{"compound": "CrB-type NdPt", "method": "r2SCAN", "a-axis resistivity at 300 K [μΩ-cm]": 14, "ρb(300 K) [μΩ-cm]": 24, "c-axis resistivity at 300 K [μΩ-cm]": 11}
{"compound": "Ta4NbRh", "space_group": "Cmmm", "method": "r2SCAN", "a-axis resistivity at 300 K [μΩ-cm]": 10, "ρb(300 K) [μΩ-cm]": 21, "c-axis resistivity at 300 K [μΩ-cm]": 11}